Computed values

Hf1 In1 (space group C2/m, No. 12) by r2SCAN meta-GGA -> volume of the conventional unit cell 174.6 Å³, number of atoms in the cell 8, volume per atom 21.82 Å³
Zr3Ag3Sn2 (space group P4mm) by PET-OMat-S (machine-learned potential) -> volume of the conventional unit cell 166.3 Å³, number of formula units Z 1
SrCaNF (space group F-43m) by r2SCAN meta-GGA -> volume of the conventional unit cell (Z = 16) 1086 Å³
Br6 Cs2 Pb1 Sn1 (space group Fm-3m, No. 225) by PET-MAD-S 1.6 (machine-learned potential) -> volume of the conventional unit cell 1622 Å³, number of atoms in the cell 40, volume per atom 40.55 Å³